Computed values

Formula; Space group; Theory; r2SCAN+vdW rms vibrational amplitude of Ba per Cartesian direction at 298 K [angstrom]
BaCdSbH; P4/nmm; r2SCAN+rVV10, harmonic; 0.118